Task: estimate the LAK result for RaBiO₃ in R-3.
Answer: magnetic moment per formula unit 0.00 μB

Task: estimate the DFT-PBE result for Li₈Ca₃Co₄ in Fm-3m (remark: another spin order may be lower).
Answer: net moment 4.12 μB/formula unit

Q: What does HSEsol give for Na₂SrGeS₄ in Fmm2?
A: The total magnetization is 0.00 μB per formula unit.

Task: estimate the hybrid DFT (HSE06) result for NaZnInMoN₄ in Pc.
Answer: net magnetic moment 0.00 μB/formula unit

Q: What does r2SCAN+U give for Au₁₁V₆O₂₆ in P-1 (remark: the magnetic order is undecided)?
A: The total magnetic moment per formula unit is 1.02 μB.

Task: estimate the DFT (r2SCAN) result for CeMgGa in P-62m.
Answer: total spin moment per formula unit 0.00 μB

Q: What does DFT (r2SCAN) give for Hf3SiC2 in P63/mmc?
A: The total spin moment per formula unit is 0.00 μB.

Q: What does r2SCAN+rVV10 give for Na₃TbCl₆ in P-3c1 (remark: 4f moments left out)?
A: The total magnetic moment is 0.00 μB/formula unit.

Task: estimate the DFT-PBE result for lutetium oxysulfate (Lu₂O₂(SO₄)) in I-42m.
Answer: magnetic moment per formula unit 0.00 μB

Q: What does DFT (r2SCAN) give for Ca2Pt3O8 in R-3m?
A: The total spin moment is 0.00 μB per formula unit.

Q: What does DFT (r2SCAN) give for rock-salt neodymium bismuthide (remark: 4f moments left out)?
A: The total magnetic moment is 0.00 μB/formula unit.

Task: estimate the DFT-PBE result for D022 VPt3 in I4/mmm (remark: in its own antiferromagnetic order).
Answer: net magnetic moment 0.00 μB per formula unit